First-principles data

HSE06 gives a Si vacancy in 21R-silicon carbide (Wyckoff position 3a (0, 0, 0.62)) a (2+/+) level relative to the valence band maximum of 1.49 eV, a (2+/+) level's depth below the conduction band minimum of 1.25 eV, a (+/-) level relative to the valence band maximum of 1.98 eV, a (+/-) level's depth below the conduction band minimum of 0.75 eV, a (-/2-) level relative to the valence band maximum of 2.41 eV and a (-/2-) level's depth below the conduction band minimum of 0.33 eV.

r2SCAN predicts that Al on Hf's site next to Si on Hf's site in monoclinic HfO2 (space group P21/c) has a (0/-) level relative to the valence band maximum of 0.39 eV.

HSE06 predicts that Ta at the Ti position in TiF₄ (titanium tetrafluoride) (space group Pnma) (Wyckoff position 4c at (0.07, 0.25, 0.14)) (remark: further charges may be stable) has a (+/0) level relative to the valence band maximum of 5.73 eV and a (+/0) level's depth below the conduction band minimum of 0.73 eV.

r2SCAN with HSE06 band edges gives La at the Ca position in Ca₂(Se₂O₅)(SeO₃) (space group P1̄) (Wyckoff 2i, at 0.26 0.54 0.65 in direct coordinates) a (+/-) level relative to the valence band maximum of 3.13 eV and a (+/-) level's depth below the conduction band minimum of 1.79 eV.